Compound, Space group, Theory, Result
Ti2VCo3B3, "Amm2, no. 38", r²SCAN, cell volume (18 atoms) 179.5 Å³
W2Mo2GeSi7, "P4mm, no. 99", BEEF-vdW, unit cell volume 165.6 Å³; number of atoms in the cell 12; volume per atom 13.80 Å³
Hf2NbSe2Te4, P3m1, r2SCAN+D3(BJ), unit cell volume 247.4 Å³; number of formula units Z 1
Pt5Pb, "Cmmm, no. 65", r²SCAN, volume of the unit cell (Z = 2) 198.3 Å³
RbN4Br, "P4/mmm, no. 123", r2SCAN+rVV10, volume of the conventional unit cell 154.0 Å³; number of atoms in the cell 6
Na2CuAlAs2, Pccm, r²SCAN, volume of the conventional unit cell 233.4 Å³; number of atoms in the cell 12
Co2PdAu6, "C2/m, no. 12", MACE-MPA-0 (machine-learned potential), unit cell volume (Z = 2) 295.5 Å³
Bi2HgZr4N3, "P-3m1, no. 164", r²SCAN, cell volume 186.9 Å³; number of formula units Z 1